Computed values

Compound	Space group	Functional	Result
wurtzite-derived Zn₃WN₄	-	r²SCAN	refractive index for light polarized along the a axis 2.505; refractive index for light polarized along the b axis 2.477; refractive index nc (E ∥ c) 2.572
LiTl₃Mo₂O₈	P6₃mc	r²SCAN	refractive index for light polarized perpendicular to the c axis 1.996; refractive index nc (E ∥ c) 1.972